DFT results

formula	symmetry	system	method	remark	result
MgGa2Se2S2	R-3m	Mg vacancy (V_Mg)	HSE	-	(0/2+) thermodynamic transition level below the conduction band edge 1.64 eV; (2-/0) thermodynamic transition level above the valence band edge 1.30 eV; (2-/0) thermodynamic transition level below the conduction band edge 1.08 eV
Mg2OSe	Pmmn	antisite O on the Se sublattice (O_Se)	r2SCAN with HSE06 band edges	-	donor ionization energy (0/+) 3.37 eV
LaTa3O9	P21/m	La vacancy (V_La)	HSE	By its imaginary polar vibration the perfect crystal would distort at 0 K, and these numbers are for the undistorted form	donor ionization energy (0/+) 3.78 eV; (-/0) thermodynamic transition level below the conduction band edge 3.77 eV; (3-/-) thermodynamic transition level above the valence band edge 1.02 eV; (3-/-) thermodynamic transition level below the conduction band edge 3.63 eV
Ba3SiO5	I4/mcm	C on O's site, site 16l at 0.13 0.63 0.34	r2SCAN with HSE06 band edges	-	donor ionization energy (0/+) 3.72 eV; acceptor ionization energy (-/0) 2.37 eV; (-/0) thermodynamic transition level below the conduction band edge 2.65 eV
MgCd3O4	Pmmm	H at an interstitial site (H_i)	r2SCAN with HSE06 band edges	-	donor ionization energy (0/+) 0.00 eV
rutile SnO2	P42/mnm	P on Sn's site	r2SCAN with HSE06 band edges	further charges may be stable	donor ionization energy (0/+) 0.02 eV
monoclinic ZrO2	-	Fe at an interstitial site (Fe_i)	r2SCAN with HSE06 band edges	further charges may be stable	(3+/4+) thermodynamic transition level below the conduction band edge 4.56 eV; (2+/3+) thermodynamic transition level above the valence band edge 2.17 eV; (2+/3+) thermodynamic transition level below the conduction band edge 3.04 eV; (+/2+) thermodynamic transition level above the valence band edge 3.29 eV; (+/2+) thermodynamic transition level below the conduction band edge 1.91 eV
ZrNBr	R-3m	O on the N site (O_N)	r2SCAN+rVV10 with HSE06 band edges	further charges may be stable	donor ionization energy (0/+) 0.10 eV
Ga3AlN4	Pm	Si on Ga's site, site 1b at 0.0 0.5 0.5	HSE	-	donor ionization energy (0/+) 0.04 eV
BaGa4O7	Pmn21	Ni on the Ga site (Ni_Ga), site multiplicity 4, Wyckoff letter b, coordinates 0.25, 0.19, 0.48	r2SCAN with HSE06 band edges	-	(+/3+) thermodynamic transition level below the conduction band edge 4.49 eV; (0/+) thermodynamic transition level above the valence band edge 0.95 eV; donor ionization energy (0/+) 3.63 eV; acceptor ionization energy (-/0) 2.72 eV; (-/0) thermodynamic transition level below the conduction band edge 1.86 eV
corundum-type Mg4Nb2O9	-	Ti on the Nb site (Ti_Nb)	r2SCAN with HSE06 band edges	further charges may be stable	(0/2+) thermodynamic transition level below the conduction band edge 4.78 eV
PbTi2O6	C2/m	Ti self-interstitial (Ti_i)	r2SCAN with HSE06 band edges	further charges may be stable	donor ionization energy (0/+) 0.01 eV